{"compound": "MgO", "space_group": "Fm-3m", "system": "C migration by the interstitial mechanism, rock-salt, charge +4", "method": "DFT (r2SCAN)", "migration barrier (in all three dimensions) [eV]": 2.61}
{"compound": "zinc-blende aluminium arsenide", "system": "interstitial Br (Br(i)) diffusion, singly negative", "method": "DFT (r2SCAN)", "remark": "not checked against measurements", "migration barrier (in all three dimensions) [eV]": 0.73}
{"compound": "ordered ferroelectric hafnium zirconate", "system": "interstitial Cu (Cu(i)) diffusion, doubly positive, unpaired electrons: 1", "method": "RPA+ on r2SCAN's orbitals", "remark": "this method missed its lab check", "migration barrier (along [1 0 0]) [eV]": 1.92}
{"compound": "GaP", "system": "Ni migration by the interstitial mechanism, zinc-blende, charge 0", "method": "RPA+ on r2SCAN's orbitals", "migration barrier (in all three dimensions) [eV]": 0.61}